r2SCAN gives RuSe2 (Pnnm) a unit-cell volume of 110.3 Å³, a number of atoms in the cell of 6 and a volume per atom of 18.39 Å³.

PBEsol+D4 predicts that Mg2CdZnO4 (P3m1) has a unit-cell volume of 101.6 Å³ and a number of formula units Z of 1.

HSE12s predicts that ScAlIn (F-43m) has a unit-cell volume (12 atoms) of 275.8 Å³.

PBE gives defect chalcopyrite CdGa2Te4 a unit-cell volume (Z = 2) of 469.1 Å³ and a volume per atom of 33.51 Å³.